In8Ni6Mg [R-3, no. 148]
functional: r2SCAN
Ni-3d N(EF) per eV per Ni atom: 0.38
In-5s N(EF) per eV per In atom: 0.040
In-5p N(EF) per eV per In atom: 0.24

Bi3AgZr5 [P63/mcm, no. 193], (0001)-oriented surface
functional: r2SCAN
specific surface energy: 1.25 J/m2

RuReO4 [Pnc2]
functional: r2SCAN
ΔEf: -1.43 eV per atom

SnBa2Te2S2 [P21/m, no. 11]
functional: r²SCAN+rVV10 shifted to the HSE06 gap
theoretical offset of the absorption onset above the band gap: 0.76 eV
photon energy at which the direct absorption coefficient reaches 10 μm⁻¹: 2.50 eV
linear absorption coefficient (direct transitions, 589 nm): 0.88 per μm
ideal solar cell efficiency η (thickness L = 0.5 μm, direct absorption): 15.6 %

CdAg2SiSe2S2 [C2, no. 5], Ni(Cd) center
functional: r²SCAN with HSE06 band edges
unpaired-spin count for q = 0: 2
unpaired-spin count for q = -1: 1

Zn5TiZr6 [Cmmm, no. 65]
functional: r2SCAN
Ti-site Vzz: 0.45 ×10²¹ V/m²
titanium electric field gradient (EFG) asymmetry parameter: 0.15
absolute value of the nuclear quadrupole coupling constant of titanium: 2.68 MHz
highest NQR transition frequency for Ti: 0.574 MHz

Ga4SnSb2Te [I-42m]
functional: r²SCAN+rVV10 and r²SCAN
centre of the most intense infrared absorption band: 214 cm^-1
intensity of the strongest infrared line: 247 km/mol
total IR intensity: 842 km/mol
highest LO frequency of the IR-active modes: 244 cm^-1

sulvanite NbCu3Te4 [P-43m, no. 215], (110)-oriented surface, terminated by half a layer of Cu2Te2, with CuNbTe2 beneath
functional: r²SCAN+rVV10
specific surface energy: 0.72 J/m2

Hf4C2SbAs [P-6m2]
functional: r2SCAN
bulk modulus: 165 GPa

In2Zn5S8 [I-4m2, no. 119]
functional: r2SCAN
shortest Zn–S bond length: 2.30 Å
shortest In–S bond length: 2.44 Å

Cd2PbRb2Se4 [C2/m, no. 12], uniaxially strained by +1% along [010]
functional: r²SCAN+rVV10
elastic strain energy: 0.419 meV/atom
uniaxial stress (tension positive): 0.436 GPa

NaIO3 (sodium iodate) [Pnma, no. 62]
functional: r2SCAN
highest phonon frequency ω_max: 831 cm^-1
frequency of the uppermost LO branch as q → 0: 831 cm^-1
average phonon frequency ⟨ω⟩: 319 cm^-1
first-moment Debye temperature: 611 K
maximum phonon gap: 309 cm^-1
zero-point energy (ZPE): 59.2 meV/atom

AgBiGe2O6 [C2/c]
functional: r2SCAN
Ge-site Vzz: -7.07 ×10²¹ V/m²
germanium electric field gradient (EFG) asymmetry parameter: 0.09
absolute value of the nuclear quadrupole coupling constant of germanium: 33.5 MHz
highest NQR transition frequency for Ge: 5.58 MHz

Mg4GeSn [R-3m]
functional: HSE06
theoretical minimum direct band gap: 0.785 eV

GaAlSe2 [P-6m2], -1% biaxial strain in the (0001) plane
functional: HSE06+D3
εzz (z normal to the (0001) plane): 0.532 %

C2N4O4Te3 [C2/c, no. 15], uniaxially strained by +1% along [100]
functional: r²SCAN+D3(BJ)
average volume per atom: 17.6 Å3/atom